Calculated properties

r2SCAN, quasi-harmonic to first order, at constant pressure, with the electrons' part, if any run on B18O21N4 [R32, no. 155] finished: r2SCAN isobaric heat capacity at room temperature = 507 J/(mol K)
a learned potential, harmonic, at constant volume, without any electrons' part, on a structure that the potential relaxed and DFT didn't run on Zr2AlSi [Amm2], element: Zr finished: MLIP harmonic C_V(298 K) = 88.0 J/(mol K)
PBEsol+DMFT run on RbK2MoSe4 [I-42m, no. 121] finished: electronic specific heat coefficient = 26.184 mJ/(mol K²)
r2SCAN meta-GGA run on Sc2As [P-62m, no. 189] finished: formation energy relative to the convex hull = 25 meV per atom, E_coh = 4.72 eV atom⁻¹, DOS(E_F) = 0.49 per eV per atom, bare linear specific-heat coefficient γ_b = 3.42 mJ/(mol K²), crystal density = 4.58 g/cm³
PBEsol+DMFT run on ScZrRu2(110) surface [Fm-3m, no. 225], 4.5 Å thick finished: electronic specific heat coefficient = 15.776 mJ/(mol K²)
PBEsol+DMFT run on Ta4V2MnCo5 [Amm2] finished: electronic specific heat coefficient = 57.68 mJ/(mol K²)
r2SCAN+rVV10 run on La4SnSbN [Cmcm] finished: formation energy relative to the convex hull = 68 meV per atom, E_coh = 5.21 eV atom⁻¹, DOS(E_F) = 0.47 per eV per atom, bare linear specific-heat coefficient γ_b = 7.70 mJ/(mol K²), crystal density = 6.48 g/cm³, DFT+SOC formation energy = -1.215 eV atom⁻¹
PBEsol+DMFT run on Ti5MoMn6(001) surface [Immm, no. 71], 6.2 Å thick finished: electronic specific heat coefficient = 127.4 mJ/(mol K²)
r2SCAN meta-GGA run on YbCdPb [P-62m, no. 189] finished: formation energy relative to the convex hull = 0.0 meV per atom, E_coh = 2.44 eV atom⁻¹, DOS(E_F) = 0.32 per eV per atom, bare linear specific-heat coefficient γ_b = 2.25 mJ/(mol K²), crystal density = 10.08 g/cm³, DFT+SOC formation energy = -0.474 eV atom⁻¹
DFT (PBEsol) run on cubic strontium disilicide (SrSi2) finished: min. optical phonon freq. at Γ (imag. as negative) = 62.09 1/cm, average linear thermal expansion coefficient at room temperature = 11.14 ×10⁻⁶ K⁻¹, Grüneisen parameter at room temperature = 1.294, molar heat capacity at constant pressure and 300 K = 68.49 J/(mol K), entropy at 298.15 K = 91.86 J/(mol K)
r2SCAN meta-GGA run on Mg7Zr [P-6m2, no. 187] finished: formation energy relative to the convex hull = 66 meV per atom, E_coh = 2.15 eV atom⁻¹, DOS(E_F) = 0.57 per eV per atom, bare linear specific-heat coefficient γ_b = 10.72 mJ/(mol K²), crystal density = 2.41 g/cm³
r2SCAN meta-GGA run on Y5RhSe4 [I4/mmm] finished: formation energy relative to the convex hull = 49 meV per atom, E_coh = 5.38 eV atom⁻¹, DOS(E_F) = 0.45 per eV per atom, bare linear specific-heat coefficient γ_b = 10.6 mJ/(mol K²), crystal density = 5.98 g/cm³